Al2Ru3Sc(100) surface (space group Cmmm, No. 65)
functional: r²SCAN
remark: on the ScRu side of (100), with the saddle 0.32 eV below the gas
r2SCAN N2(g) dissociative chemisorption barrier: 0.00 eV